First-principles data

NbVMo₂ in Fm-3m
functional: PET-OMAD-S (machine-learned potential)
lowest zone-center optical phonon frequency (negative if imaginary): 192.2 1/cm
average linear thermal expansion coefficient at room temperature: 6.367 ×10⁻⁶ K⁻¹
Grüneisen parameter at room temperature: 1.561
Cp at room temperature: 93.36 J/(mol K)
entropy at 298.15 K: 114.92 J/(mol K)

Cs2Au2Tl2O in C2/m
functional: r2SCAN
energy above the ground-state hull: 73 meV atom⁻¹
cohesive energy: 2.72 eV/atom
density of states at the Fermi energy: 0.41 per eV per atom
band-structure Sommerfeld coefficient γ_band: 6.72 mJ/(mol K²)
calculated density: 8.55 g/cm^3
formation energy with SOC: -0.524 eV/atom

Ca₂RuN₂ in I4/mmm
functional: PBEsol+DMFT
Sommerfeld coefficient γ: 12.805 mJ/(mol K²)

amorphous Ge13P10S40Te37
functional: r2SCAN+rVV10
remark: a learned potential made the glass; the alloy has partly unmixed
S_vib(300 K): 4.57 k_B per atom
ZPE: 34.2 meV atom⁻¹

Pa₂CH₂ in P-3m1
functional: r2SCAN
energy above the ground-state hull: 0.0 meV atom⁻¹
cohesive energy: 5.51 eV/atom
density of states at the Fermi energy: 0.51 per eV per atom
band-structure Sommerfeld coefficient γ_band: 6.00 mJ/(mol K²)
calculated density: 11.54 g/cm^3
formation energy with SOC: -0.537 eV/atom

Zr4FeSe in Pnma
functional: r2SCAN
energy above the ground-state hull: 78 meV atom⁻¹
cohesive energy: 5.49 eV/atom
density of states at the Fermi energy: 0.74 per eV per atom
band-structure Sommerfeld coefficient γ_band: 10.38 mJ/(mol K²)
calculated density: 7.07 g/cm^3

Y₂Zn₄Al₃ in Cmce
functional: r2SCAN
energy above the ground-state hull: 94 meV atom⁻¹
cohesive energy: 3.14 eV/atom
density of states at the Fermi energy: 0.47 per eV per atom
band-structure Sommerfeld coefficient γ_band: 9.90 mJ/(mol K²)
calculated density: 5.22 g/cm^3

Hf₆Zr₃O in Cmc2₁
functional: r2SCAN
energy above the ground-state hull: 21 meV atom⁻¹
cohesive energy: 6.40 eV/atom
density of states at the Fermi energy: 0.51 per eV per atom
band-structure Sommerfeld coefficient γ_band: 12.0 mJ/(mol K²)
calculated density: 10.92 g/cm^3
formation energy with SOC: -0.596 eV/atom

Nb₃WMo₈ in Immm, (001) facet, 9.5 Å film
functional: PBEsol+DMFT
Sommerfeld coefficient γ: 41.24 mJ/(mol K²)

La₃(TeO₆)(BO₃) in P6₃
functional: r2SCAN
Cv (T = 50 K): 48 J/(mol K)
Cv (T = 100 K): 119 J/(mol K)
Cv (T = 200 K): 210 J/(mol K)
Cv (T = 298 K): 259 J/(mol K)
Cv (T = 600 K): 316 J/(mol K)
Cv (T = 1000 K): 336 J/(mol K)

Ca2NiPt4Si3 in P-4m2
functional: r2SCAN
energy above the ground-state hull: 76 meV atom⁻¹
cohesive energy: 5.46 eV/atom
density of states at the Fermi energy: 0.68 per eV per atom
band-structure Sommerfeld coefficient γ_band: 15.9 mJ/(mol K²)
calculated density: 9.70 g/cm^3
formation energy with SOC: -0.891 eV/atom

amorphous Al₀.₇Si₀.₃OxNy (N/(N+O) = 0.39)
functional: r2SCAN+rVV10
remark: a learned potential made the glass
S_vib(300 K): 1.46 k_B per atom
ZPE: 97.7 meV atom⁻¹

B2 RhAl in Pm-3m
functional: r2SCAN
lattice vibrational entropy at 50 K: 2.0 J/(mol K)
lattice vibrational entropy at 100 K: 11.2 J/(mol K)
lattice vibrational entropy at 200 K: 32.6 J/(mol K)
lattice vibrational entropy at 298 K: 49.4 J/(mol K)
lattice vibrational entropy at 600 K: 82.0 J/(mol K)
lattice vibrational entropy at 1000 K: 107.0 J/(mol K)

Zr₅NbZn₄ in P4/mmm
functional: r2SCAN
energy above the ground-state hull: 29 meV atom⁻¹
cohesive energy: 4.31 eV/atom
density of states at the Fermi energy: 0.67 per eV per atom
band-structure Sommerfeld coefficient γ_band: 15.9 mJ/(mol K²)
calculated density: 7.14 g/cm^3

amorphous Si₀.₅₄N₀.₄₆ (2.952 g/cc)
functional: r2SCAN+rVV10
remark: a learned potential made the glass
S_vib(300 K): 1.41 k_B per atom
ZPE: 100 meV atom⁻¹

Sr₂NiRh₃As₄ in P-4m2
functional: r2SCAN
energy above the ground-state hull: 69 meV atom⁻¹
cohesive energy: 4.39 eV/atom
density of states at the Fermi energy: 0.61 per eV per atom
band-structure Sommerfeld coefficient γ_band: 14.3 mJ/(mol K²)
calculated density: 7.52 g/cm^3

LaCo5Zn7 in Imm2
functional: r2SCAN
energy above the ground-state hull: 71 meV atom⁻¹
cohesive energy: 3.04 eV/atom
density of states at the Fermi energy: 0.49 per eV per atom
band-structure Sommerfeld coefficient γ_band: 15.1 mJ/(mol K²)
calculated density: 7.98 g/cm^3

MnPt₈Ga₂ in C2/m
functional: r2SCAN
energy above the ground-state hull: 84 meV atom⁻¹
cohesive energy: 5.38 eV/atom
density of states at the Fermi energy: 0.69 per eV per atom
band-structure Sommerfeld coefficient γ_band: 17.9 mJ/(mol K²)
calculated density: 17.59 g/cm^3
formation energy with SOC: -0.409 eV/atom

Co2PtSe6 in C2/m
functional: r2SCAN+rVV10
energy above the ground-state hull: 78 meV atom⁻¹
cohesive energy: 3.90 eV/atom
density of states at the Fermi energy: 0.50 per eV per atom
band-structure Sommerfeld coefficient γ_band: 10.53 mJ/(mol K²)
calculated density: 7.35 g/cm^3
formation energy with SOC: -0.313 eV/atom

RhPt₂Zn in P4/mmm
functional: PBEsol+DMFT
Sommerfeld coefficient γ: 7.204 mJ/(mol K²)

Ti₂Ru₃As₂ in R3m
functional: r2SCAN
Cv (T = 50 K): 27.3 J/(mol K)
Cv (T = 100 K): 91.7 J/(mol K)
Cv (T = 200 K): 145.6 J/(mol K)
Cv (T = 298 K): 160.3 J/(mol K)
Cv (T = 600 K): 170.8 J/(mol K)
Cv (T = 1000 K): 173.6 J/(mol K)

SrBi₂O₄ in C2/m
functional: r2SCAN+rVV10
Cv (T = 50 K): 44.1 J/(mol K)
Cv (T = 100 K): 84.0 J/(mol K)
Cv (T = 200 K): 127.4 J/(mol K)
Cv (T = 298 K): 147.0 J/(mol K)
Cv (T = 600 K): 166.6 J/(mol K)
Cv (T = 1000 K): 171.5 J/(mol K)
experimental value: heat capacity 155.6 J/(mol K) (298.15 K)

RuAl₂ in Fm-3m, on the lattice of PtAl2
functional: PBEsol+DMFT
Sommerfeld coefficient γ: 3.480 mJ/(mol K²)

TaNbW6 in Cmmm
functional: r2SCAN
energy above the ground-state hull: 8 meV atom⁻¹
cohesive energy: 7.85 eV/atom
density of states at the Fermi energy: 0.36 per eV per atom
band-structure Sommerfeld coefficient γ_band: 6.72 mJ/(mol K²)
calculated density: 17.51 g/cm^3
formation energy with SOC: -0.066 eV/atom

RuCo₈ in I4/mmm
functional: PBEsol+DMFT
Sommerfeld coefficient γ: 73.665 mJ/(mol K²)

PtAuGa in Imm2
functional: r2SCAN
energy above the ground-state hull: 109 meV atom⁻¹
cohesive energy: 4.34 eV/atom
density of states at the Fermi energy: 0.34 per eV per atom
band-structure Sommerfeld coefficient γ_band: 2.40 mJ/(mol K²)
calculated density: 14.8 g/cm^3
formation energy with SOC: -0.340 eV/atom

Hf4ZrTi3O4 in Cm, -0.8% biaxial strain in the (010) plane
functional: PBEsol+DMFT
Sommerfeld coefficient γ: 9.04 mJ/(mol K²)

Ca₅Pd₇O₁₂ in Pmma
functional: r2SCAN, harmonic, at constant volume
molar heat capacity at constant volume at 298 K (harmonic, r²SCAN): 485 J/(mol K)

Y₆Si₂AsS₃ in C2/m
functional: r2SCAN
energy above the ground-state hull: 24 meV atom⁻¹
cohesive energy: 5.58 eV/atom
density of states at the Fermi energy: 0.18 per eV per atom
band-structure Sommerfeld coefficient γ_band: 5.0 mJ/(mol K²)
calculated density: 4.52 g/cm^3

La3PbC in Pm-3m
functional: r2SCAN, harmonic, at constant volume
molar heat capacity at constant volume at 298 K (harmonic, r²SCAN): 119.5 J/(mol K)

spinel CdAl₂S₄
functional: r2SCAN, quasi-harmonic to first order, at constant pressure, with the electrons' part, if any
heat capacity at constant pressure at room temperature (r2SCAN): 154.7 J/(mol K)

SrIrIn₂ in Cmcm
functional: r2SCAN
energy above the ground-state hull: 0.0 meV atom⁻¹
cohesive energy: 3.96 eV/atom
density of states at the Fermi energy: 0.49 per eV per atom
band-structure Sommerfeld coefficient γ_band: 4.64 mJ/(mol K²)
calculated density: 8.71 g/cm^3
formation energy with SOC: -0.517 eV/atom